Simulation summary

Crystal; Symmetry; Theory; Remark; Result
Ba2ScRh3; R-3m; r2SCAN; -; total spin moment 0.00 μB per formula unit
LiMg11HgAu5Al6O24; P-1; r2SCAN+rVV10; -; net magnetic moment 0.00 μB per formula unit
Mg8GaTe6Se3; P1; HSEsol; -; magnetic moment 0.00 μB per formula unit
Zn3FeS4; I-42m; r2SCAN; another spin order may be lower; magnetic moment per formula unit 4.0 μB
Th2Zr3Si4; P2_1/c; r2SCAN; -; net magnetic moment 0.00 μB per formula unit
Cr2WMoN4; Pmm2; PBE; another spin order may be lower; net moment per formula unit 2.66 μB
BaZnBr4; I-42m; r2SCAN+rVV10; -; magnetic moment 0.00 μB/formula unit
Zr4IrSi4; C2/m; r2SCAN; -; net moment per formula unit 0.00 μB
L12 Pd3Fe; Pm-3m; LDA; -; net moment 4.26 μB/formula unit
P-Ti3AlC; -; r2SCAN+rVV10; -; total magnetic moment 0.00 μB per formula unit
antimonyl chloride; P4/nmm; r2SCAN+rVV10; -; net magnetic moment 0.00 μB per formula unit
Ta3VZr4C4N4; P3m1; r2SCAN; "doubtful; another spin order may be lower"; magnetic moment per formula unit 3.69 μB